At the DD-RSH-CAM with spin-orbit coupling level, titanium nitride bromide (TiNBr) (No. 129) shows a calculated band gap of 2.1 eV.
At the r2SCAN meta-GGA level, Sr2Ag6ZnGa (No. 12) shows a colour CIELAB (L*) of 88, a colour CIELAB (a*) of -2, a colour CIELAB (b*) of 1 and a colour CIELAB (C*) of 2.
According to r2SCAN+rVV10, Rb2TeSe (No. 62) has an electrons per atom (filled shells, Se 4p) of 4.9 and a band centre from the valence band top (filled shells, Se 4p) of -1.73 eV.
At the DFT (PBEsol) level, Mg4RhCu (No. 97) (+6.75% [110]/[001] shear strain) shows a lowest optical phonon at the zone centre (negative if imaginary) of 104.1 cm⁻¹.
According to HSE06 + spin-orbit coupling, conduction electrons in Ca5Mo2N7 (No. 2) has a highest power factor over relaxation time (300 K) of 9.4 ×10¹⁰ W/(m K² s).
At the r2SCAN meta-GGA level, crystalline Ta3HfN4 on amorphous HfSiO4 (remark: a learned potential made the glass; this method failed its lab check) shows an effective work function of 4.418 eV.
At the HSE06 + spin-orbit coupling level, Al0.1875Ga0.8125As0.6875Sb0.3125/In0.4375Ga0.5625As0.5Sb0.5, pseudomorphic on InP(001) shows an electron barrier from the first layer into the second of -0.193 eV, a hole barrier from the first layer into the second of -0.292 eV, a calculated first layer's gap of 0.905 eV and a calculated second layer's gap of 0.420 eV.
According to r2SCAN meta-GGA, potassium metathioborate (KBS2) (No. 167) has a rms displacement along one axis at 298 K (K) of 0.183 Å, a rms displacement along one axis at 298 K (B) of 0.153 Å and a rms displacement along one axis at 298 K (S) of 0.182 Å.
At the r2SCAN meta-GGA level, UCu5In (No. 62) shows an energy of formation of -0.1 eV/atom.
According to r2SCAN+rVV10 with HSE06 band edges, the Li_Mg defect in MgAl2Se4 (No. 166) (under the most favorable growth conditions for the defect) (remark: further charges may be stable) has a formation energy with Fermi level in mid gap of 0.66 eV.
According to r2SCAN meta-GGA, Co3Rh2 (No. 71) has a field gradient Vzz (Rh) of 2.77 ×10²¹ V/m² and a field gradient's asymmetry (Rh) of 0.66.
According to r2SCAN+rVV10, a tetragonal Ag2BaGeS4 (001)/tetragonal MgTa2O6 (100) stack has a work of separation of 0.59 J/m², a shortest distance across of 2.40 Å and an interface dipole of -0.88 eV.
At the r2SCAN+rVV10 level, the Nb2O5 (100) (B-type pentoxide type)/CuZn (110) interface (remark: this method failed a lab check: a work of adhesion's change between two substrates) shows a work of separation of 0.65 J/m², a work of adhesion (at most twice the metal's surface energy) of 0.65 J/m² and a contact angle of 127 degrees.
According to r2SCAN meta-GGA, SrAu2Al (Pnma) has an interband ε2 (0.5 eV) of 80, an interband ε2 (0.75 eV) of 55, an interband ε2 (1 eV) of 39, an interband ε2 (1.25 eV) of 31, an interband ε2 (1.5 eV) of 20 and an interband ε2 (2 eV) of 15.
According to HSE06 + spin-orbit coupling, holes in La3NbO7 (Cmcm) has a Seebeck coefficient at 300 K (doping 1e+18 per cm³) of 614 μV/K, a Seebeck coefficient at 300 K (doping 1e+19 per cm³) of 416 μV/K, a Seebeck coefficient at 300 K (doping 1e+20 per cm³) of 222 μV/K and a Seebeck coefficient at 300 K (doping 1e+21 per cm³) of 70 μV/K.
According to r2SCAN meta-GGA, ZnBe2S3 (No. 43) has an energy above hull of 19 meV/atom, a cohesive energy of 4.11 eV/atom and a density of 3.11 g/cm³.
At the r2SCAN meta-GGA level, inverse spinel magnesium cobaltite (No. 74) shows a volume of 10 Å³/atom.
According to r2SCAN+rVV10 with HSE06 band edges, a VSe2 contact to ML BiOI (remark: this method failed a lab check: a barrier's change between two contacts, against spectra) has a hole barrier of 1.69 eV.
According to r2SCAN meta-GGA, NaSrCuS2 (No. 13) has a calculated least direct gap of 2.99 eV.
According to r2SCAN meta-GGA, ScPdB (No. 63) has an energy of formation of -0.8 eV/atom.
According to r2SCAN+rVV10 with HSE06 band edges, Mo vacancy in WMoSe4 (P-6m2) (in the growth that favours it most) has a formation energy with Fermi level in mid gap of 3.29 eV.
At the r2SCAN meta-GGA level, Li8GeO6 (No. 185) shows a rms displacement along one axis at 0 K (Li) of 0.079 Å, a rms displacement along one axis at 0 K (Ge) of 0.036 Å and a rms displacement along one axis at 0 K (O) of 0.056 Å.
According to SevenNet-0 (machine-learned potential), CaPbHf2O6 (No. 44) has a lowest optical phonon at the zone centre (negative if imaginary) of -26.89 cm⁻¹.
At the r2SCAN+D3(BJ) level, C6H4BCl3N2S (No. 12) shows an energy of formation of -0.3 eV/atom.